Computed values

compound; space group; functional; average interband ε_2 from 800 to 2500 nm; ⟨σ_abs⟩/V over the 700–1350 nm band for a small sphere in H₂O [μm² per μm³]; ⟨σ_abs⟩/V over the 400–700 nm band for a small sphere in H₂O [μm² per μm³]
YHf₃S₆; #12; DFT (r2SCAN); 3.3; 17.9; 14.2